Simulation summary

Crystal & Space group & System & Method & Remark & Result \\
\hline
TeSe$_2$O$_6$ & P2$_1$/c & - & r²SCAN & - & calculated lowest direct energy gap with spin–orbit effects 2.18 eV \\
Ba$_3$SrRu$_2$O$_9$ & C2/c & - & r²SCAN & - & largest atom-resolved magnetic moment 1.43 Bohr magnetons; magnetic polarization J 0.00 T; energetic preference for ferromagnetism over the lowest-lying alternative ordering -54 meV per magnetic atom \\
Sr$_3$AcMn$_2$O$_8$ & Amm2 & - & r²SCAN+U & - & magnetic polarization J 0.43 T; spin polarization P at the Fermi energy 100 % \\
BeCdO$_2$ & I$\bar{4}$2d & - & HSE & - & volume 10.4 Å3/atom \\
SrGa$_2$As$_2$ & P2/m & - & HSE06 with spin–orbit coupling & - & Seebeck coefficient at zero doping and 600 K with 1/τ(E) ∝ DOS(E) -611 μV K⁻¹; Seebeck coefficient at zero doping and 900 K with 1/τ(E) ∝ DOS(E) -342 μV K⁻¹ \\
B2 ZrRu & Pm$\bar{3}$m & - & GGA-PBEsol & - & DOS within ~0.4 eV of E$_F$ 0.382 states/eV per atom; Voigt–Reuss–Hill shear modulus 85.70 GPa; VRH Young's modulus 224.9 GPa; elastic stiffness c11 358.4 GPa; elastic stiffness c12 119.6 GPa; elastic stiffness c44 68.48 GPa \\
Rh3IrAl4 & P4/mmm & +2% biaxial strain in the (110) plane, other dimensions held & GGA-PBEsol & - & DOS within ~0.2 eV of E$_F$ 0.340 states/eV per atom; strain-induced change in total energy 16.01 meV/atom; avg. in-plane stress (+ = tension) 9.211 GPa \\
Sc$_4$NbTe$_4$ & C2/m & - & GGA-PBEsol & - & heat of formation -0.88 eV atom⁻¹ \\
RhNiCu$_2$(010) slab & C2/m & 3.8 Å thick film & BLYP & doubtful: it includes the strain energy of another functional's geometry & surface energy σ 1.55 J m-2 \\
MoO3 & R3 & gap: G0W0 & derived from HSE06, and from the Bethe-Salpeter equation (on r²SCAN's bands, from G0W0's gap), with any spin-orbit correction & - & spin-orbit-corrected transition energy of the lowest dipole-allowed exciton 3.54 eV \\
Sr$_3$ScAs$_3$ & Cmce & - & r²SCAN+rVV10 & - & ΔE$_{hull}$ 47 meV/atom; E$_{coh}$ 4.15 eV atom⁻¹; mass density 4.17 g cm⁻³ \\
Cr$_2$Te$_2$IBr & Pmm2 & - & r²SCAN+rVV10 & - & calculated energy gap 0.00 eV \\
Y3InS6 & Pnnm & - & r²SCAN & - & stiffness coefficient c$_{44}$ 41.3 GPa; stiffness coefficient c$_{55}$ 40.0 GPa; stiffness coefficient c$_{66}$ 39.0 GPa \\
LaZn2Al2 & P4/mmm & on the lattice of SrZn2Al2 & MACE-MPA-0 (machine-learned potential) & without LO-TO splitting & top zone-centre optical mode 227 cm^-1 \\
LaFeSn & P4/nmm & - & r²SCAN & - & modulus of rigidity 30.5 GPa; modulus of elasticity 78.4 GPa; Poisson's ratio 0.29; mass density 6.80 g cm⁻³; B 60.9 GPa; universal anisotropy index A^U 0.58 \\
La8RuAl2 & C2/m & - & r²SCAN & - & modulus of rigidity 17.5 GPa; modulus of elasticity 46.0 GPa; Poisson's ratio 0.32; mass density 6.29 g cm⁻³; B 41.6 GPa; universal anisotropy index A^U 0.55 \\